{"formula": "MgB₉N", "sg": "R3̄m", "xc": "DFT-r2SCAN", "isochoric heat capacity (50 K) [J/(mol K)]": 6, "isochoric heat capacity (100 K) [J/(mol K)]": 23, "isochoric heat capacity (200 K) [J/(mol K)]": 74, "isochoric heat capacity (298 K) [J/(mol K)]": 125, "isochoric heat capacity (600 K) [J/(mol K)]": 214, "isochoric heat capacity (1000 K) [J/(mol K)]": 250}
{"formula": "Cd₄TeSe₃", "sg": "P4̄3m", "xc": "r2SCAN+rVV10", "isochoric heat capacity (50 K) [J/(mol K)]": 92.8, "isochoric heat capacity (100 K) [J/(mol K)]": 152.8, "isochoric heat capacity (200 K) [J/(mol K)]": 185.6, "isochoric heat capacity (298 K) [J/(mol K)]": 192.8, "isochoric heat capacity (600 K) [J/(mol K)]": 197.6, "isochoric heat capacity (1000 K) [J/(mol K)]": 199.2}
{"formula": "TiP₂Se₆", "sg": "R3", "xc": "r2SCAN+rVV10", "isochoric heat capacity (50 K) [J/(mol K)]": 72.0, "isochoric heat capacity (100 K) [J/(mol K)]": 131.4, "isochoric heat capacity (200 K) [J/(mol K)]": 183.6, "isochoric heat capacity (298 K) [J/(mol K)]": 202.5, "isochoric heat capacity (600 K) [J/(mol K)]": 218.7, "isochoric heat capacity (1000 K) [J/(mol K)]": 222.3}
{"formula": "CaAg2Ge2", "sg": "I4/mmm", "xc": "DFT-r2SCAN", "isochoric heat capacity (50 K) [J/(mol K)]": 52.5, "isochoric heat capacity (100 K) [J/(mol K)]": 94.0, "isochoric heat capacity (200 K) [J/(mol K)]": 115.0, "isochoric heat capacity (298 K) [J/(mol K)]": 120.5, "isochoric heat capacity (600 K) [J/(mol K)]": 123.5, "isochoric heat capacity (1000 K) [J/(mol K)]": 124.5}
{"formula": "Ag₂TeS₃", "sg": "Cc", "xc": "DFT-r2SCAN", "isochoric heat capacity (50 K) [J/(mol K)]": 64.8, "isochoric heat capacity (100 K) [J/(mol K)]": 101.4, "isochoric heat capacity (200 K) [J/(mol K)]": 131.4, "isochoric heat capacity (298 K) [J/(mol K)]": 140.4, "isochoric heat capacity (600 K) [J/(mol K)]": 147.0, "isochoric heat capacity (1000 K) [J/(mol K)]": 148.8}
{"formula": "YBiOS₂", "sg": "P4/nmm", "xc": "r2SCAN+rVV10", "isochoric heat capacity (50 K) [J/(mol K)]": 34.5, "isochoric heat capacity (100 K) [J/(mol K)]": 69.0, "isochoric heat capacity (200 K) [J/(mol K)]": 100.0, "isochoric heat capacity (298 K) [J/(mol K)]": 111.5, "isochoric heat capacity (600 K) [J/(mol K)]": 121.0, "isochoric heat capacity (1000 K) [J/(mol K)]": 123.5}
{"formula": "CuMg₂GaS₄", "sg": "I4̄2m", "xc": "DFT-r2SCAN", "isochoric heat capacity (50 K) [J/(mol K)]": 42.4, "isochoric heat capacity (100 K) [J/(mol K)]": 94.4, "isochoric heat capacity (200 K) [J/(mol K)]": 154.4, "isochoric heat capacity (298 K) [J/(mol K)]": 176.8, "isochoric heat capacity (600 K) [J/(mol K)]": 193.6, "isochoric heat capacity (1000 K) [J/(mol K)]": 197.6}
{"formula": "Ta₂PdSe₂S₄", "sg": "C2/m", "xc": "r2SCAN+rVV10", "isochoric heat capacity (50 K) [J/(mol K)]": 50.4, "isochoric heat capacity (100 K) [J/(mol K)]": 115.2, "isochoric heat capacity (200 K) [J/(mol K)]": 180.9, "isochoric heat capacity (298 K) [J/(mol K)]": 202.5, "isochoric heat capacity (600 K) [J/(mol K)]": 218.7, "isochoric heat capacity (1000 K) [J/(mol K)]": 222.3}
{"formula": "SrCaFe₂As₂F₂", "sg": "P4mm", "xc": "DFT-r2SCAN", "isochoric heat capacity (50 K) [J/(mol K)]": 44.0, "isochoric heat capacity (100 K) [J/(mol K)]": 111.2, "isochoric heat capacity (200 K) [J/(mol K)]": 168.0, "isochoric heat capacity (298 K) [J/(mol K)]": 184.0, "isochoric heat capacity (600 K) [J/(mol K)]": 195.2, "isochoric heat capacity (1000 K) [J/(mol K)]": 198.4}
{"formula": "LaSe₂ (lanthanum diselenide)", "sg": "P2₁/c", "xc": "r2SCAN+rVV10", "isochoric heat capacity (50 K) [J/(mol K)]": 30.6, "isochoric heat capacity (100 K) [J/(mol K)]": 56.7, "isochoric heat capacity (200 K) [J/(mol K)]": 69.6, "isochoric heat capacity (298 K) [J/(mol K)]": 72.3, "isochoric heat capacity (600 K) [J/(mol K)]": 74.1, "isochoric heat capacity (1000 K) [J/(mol K)]": 74.7}
{"formula": "InTe2Se", "sg": "P21/m", "xc": "r2SCAN+rVV10", "isochoric heat capacity (50 K) [J/(mol K)]": 52.8, "isochoric heat capacity (100 K) [J/(mol K)]": 81.2, "isochoric heat capacity (200 K) [J/(mol K)]": 94.4, "isochoric heat capacity (298 K) [J/(mol K)]": 97.2, "isochoric heat capacity (600 K) [J/(mol K)]": 99.2, "isochoric heat capacity (1000 K) [J/(mol K)]": 99.6}
{"formula": "langasite-type barium niobium gallium silicate (Ba3Ga3NbSi2O14)", "xc": "DFT-r2SCAN", "isochoric heat capacity (50 K) [J/(mol K)]": 87, "isochoric heat capacity (100 K) [J/(mol K)]": 198, "isochoric heat capacity (200 K) [J/(mol K)]": 340, "isochoric heat capacity (298 K) [J/(mol K)]": 423, "isochoric heat capacity (600 K) [J/(mol K)]": 522, "isochoric heat capacity (1000 K) [J/(mol K)]": 552}
{"formula": "LaAgSb₂", "sg": "P4/nmm", "xc": "r2SCAN+rVV10", "isochoric heat capacity (50 K) [J/(mol K)]": 52.4, "isochoric heat capacity (100 K) [J/(mol K)]": 82.8, "isochoric heat capacity (200 K) [J/(mol K)]": 95.2, "isochoric heat capacity (298 K) [J/(mol K)]": 97.6, "isochoric heat capacity (600 K) [J/(mol K)]": 99.2, "isochoric heat capacity (1000 K) [J/(mol K)]": 99.6}
{"formula": "Ba₂SrTe₃", "sg": "P3̄m1", "xc": "r2SCAN+rVV10", "isochoric heat capacity (50 K) [J/(mol K)]": 91.2, "isochoric heat capacity (100 K) [J/(mol K)]": 130.2, "isochoric heat capacity (200 K) [J/(mol K)]": 144.6, "isochoric heat capacity (298 K) [J/(mol K)]": 147.0, "isochoric heat capacity (600 K) [J/(mol K)]": 148.8, "isochoric heat capacity (1000 K) [J/(mol K)]": 149.4}
{"formula": "YCuSe₂", "sg": "P3m1", "xc": "DFT-r2SCAN", "isochoric heat capacity (50 K) [J/(mol K)]": 36.8, "isochoric heat capacity (100 K) [J/(mol K)]": 72.0, "isochoric heat capacity (200 K) [J/(mol K)]": 91.2, "isochoric heat capacity (298 K) [J/(mol K)]": 95.6, "isochoric heat capacity (600 K) [J/(mol K)]": 98.8, "isochoric heat capacity (1000 K) [J/(mol K)]": 99.6}
{"formula": "Sr2Bi2O5", "sg": "P21/m", "xc": "DFT-r2SCAN", "isochoric heat capacity (50 K) [J/(mol K)]": 55.8, "isochoric heat capacity (100 K) [J/(mol K)]": 111.6, "isochoric heat capacity (200 K) [J/(mol K)]": 167.4, "isochoric heat capacity (298 K) [J/(mol K)]": 191.7, "isochoric heat capacity (600 K) [J/(mol K)]": 215.1, "isochoric heat capacity (1000 K) [J/(mol K)]": 220.5, "measured": "Sr2Bi2O5 (phase not stated): heat capacity 201.9 J/(mol K) (298.15 K)"}
{"formula": "C₆H₈CdN₁₀O₂", "sg": "Fdd2", "xc": "r2SCAN+rVV10", "isochoric heat capacity (50 K) [J/(mol K)]": 73, "isochoric heat capacity (100 K) [J/(mol K)]": 143, "isochoric heat capacity (200 K) [J/(mol K)]": 221, "isochoric heat capacity (298 K) [J/(mol K)]": 284, "isochoric heat capacity (600 K) [J/(mol K)]": 443, "isochoric heat capacity (1000 K) [J/(mol K)]": 545}
{"formula": "CsW3Br3Cl4", "sg": "P-31c", "xc": "r2SCAN+U+rVV10", "isochoric heat capacity (50 K) [J/(mol K)]": 98, "isochoric heat capacity (100 K) [J/(mol K)]": 177, "isochoric heat capacity (200 K) [J/(mol K)]": 240, "isochoric heat capacity (298 K) [J/(mol K)]": 257, "isochoric heat capacity (600 K) [J/(mol K)]": 270, "isochoric heat capacity (1000 K) [J/(mol K)]": 273}
{"formula": "spinel CuRh2S4", "sg": "Fd-3m", "xc": "DFT-r2SCAN", "isochoric heat capacity (50 K) [J/(mol K)]": 28.7, "isochoric heat capacity (100 K) [J/(mol K)]": 79.1, "isochoric heat capacity (200 K) [J/(mol K)]": 135.8, "isochoric heat capacity (298 K) [J/(mol K)]": 154.7, "isochoric heat capacity (600 K) [J/(mol K)]": 169.4, "isochoric heat capacity (1000 K) [J/(mol K)]": 172.9}
{"formula": "Cu₃CrS₄", "sg": "P4̄3m", "xc": "DFT-r2SCAN", "isochoric heat capacity (50 K) [J/(mol K)]": 45.6, "isochoric heat capacity (100 K) [J/(mol K)]": 99.2, "isochoric heat capacity (200 K) [J/(mol K)]": 157.6, "isochoric heat capacity (298 K) [J/(mol K)]": 177.6, "isochoric heat capacity (600 K) [J/(mol K)]": 193.6, "isochoric heat capacity (1000 K) [J/(mol K)]": 197.6}
{"formula": "Gd₂SiO₄Te", "sg": "Pbcm", "xc": "DFT-r2SCAN", "isochoric heat capacity (50 K) [J/(mol K)]": 39.2, "isochoric heat capacity (100 K) [J/(mol K)]": 81.6, "isochoric heat capacity (200 K) [J/(mol K)]": 128.8, "isochoric heat capacity (298 K) [J/(mol K)]": 153.6, "isochoric heat capacity (600 K) [J/(mol K)]": 183.2, "isochoric heat capacity (1000 K) [J/(mol K)]": 192.8}
{"formula": "Mg₃SeO₆", "sg": "R3̄", "xc": "DFT-r2SCAN", "isochoric heat capacity (50 K) [J/(mol K)]": 9, "isochoric heat capacity (100 K) [J/(mol K)]": 47, "isochoric heat capacity (200 K) [J/(mol K)]": 128, "isochoric heat capacity (298 K) [J/(mol K)]": 176, "isochoric heat capacity (600 K) [J/(mol K)]": 226, "isochoric heat capacity (1000 K) [J/(mol K)]": 241}
{"formula": "SrPdF₅", "sg": "C2/c", "xc": "DFT-r2SCAN", "isochoric heat capacity (50 K) [J/(mol K)]": 41.3, "isochoric heat capacity (100 K) [J/(mol K)]": 86.1, "isochoric heat capacity (200 K) [J/(mol K)]": 132.3, "isochoric heat capacity (298 K) [J/(mol K)]": 151.2, "isochoric heat capacity (600 K) [J/(mol K)]": 168.0, "isochoric heat capacity (1000 K) [J/(mol K)]": 172.2}
{"formula": "Mo2C", "sg": "P-3m1", "xc": "DFT-r2SCAN", "isochoric heat capacity (50 K) [J/(mol K)]": 8.4, "isochoric heat capacity (100 K) [J/(mol K)]": 28.8, "isochoric heat capacity (200 K) [J/(mol K)]": 49.2, "isochoric heat capacity (298 K) [J/(mol K)]": 59.4, "isochoric heat capacity (600 K) [J/(mol K)]": 69.9, "isochoric heat capacity (1000 K) [J/(mol K)]": 72.9, "measured": "Mo2C (phase not stated): heat capacity 60.2 J/(mol K) (298.15 K)"}